First-principles data

formula, functional, remark, result, experiment
Ag2O3(010) with a Ge2ON2(110) overlayer, r2SCAN+rVV10 with HSE06 band edges, -, valence offset (film less substrate) -0.83 eV; conduction offset (film less substrate) 1.93 eV, -
"ZnGeAs2(100) with a ZnGeP2(100) overlayer, lattice match 3", r2SCAN+rVV10 with dielectric-dependent hybrid r2SCAN band edges, not checked against measurements, valence offset (film less substrate) -0.46 eV; conduction offset (film less substrate) 0.44 eV, -
"I-42d ZnGeAs2(101) on I-42d ZnSnP2(101), fit 3", HSE06, not checked against measurements, valence offset (film less substrate) 0.43 eV; conduction offset (film less substrate) -0.24 eV, -
Te(10-10) with a P2O5(100) overlayer, r2SCAN+rVV10 with HSE06 band edges, -, valence offset (film less substrate) -6.18 eV; conduction offset (film less substrate) 1.01 eV, -
Fm-3m MgO(100) on Pm-3m CsPbCl3(100), r2SCAN+rVV10 with HSE06 band edges, -, valence offset (film less substrate) -1.07 eV; conduction offset (film less substrate) 4.07 eV, -
"NaCl(100) with a Ba5Sb4(001) overlayer, lattice match 2", r2SCAN+rVV10 with HSE06 band edges, -, valence offset (film less substrate) 4.85 eV; conduction offset (film less substrate) -1.13 eV, -
cubic LaAlO3(110) with a Dy2O3(110) overlayer, r2SCAN+rVV10 with HSE06 band edges, 4f levels left out, valence offset (film less substrate) 0.21 eV; conduction offset (film less substrate) 0.83 eV, -
"AlSb(100) with a GaSb(100) overlayer, lattice match 2", HSE06, -, valence offset (film less substrate) 0.47 eV, "the interface of GaSb with AlSb: valence band offset 0.4 eV (in size, superlattice, photoemission)"